DFT results

DFT (r2SCAN) gives HfTi3Si4 (Pm, no. 6) a ħω_p of 2.46 eV, a vF,rms of 3.93 ×10⁵ m/s, a product of resistivity and mean free path of 32.8 ×10⁻¹⁶ Ω m², a lowest Drude plasma frequency of 2.42 eV, a maximum plasma frequency of 2.51 eV and a resistivity scaling figure of merit ρλ for the best axis of 30.7 ×10⁻¹⁶ Ω m².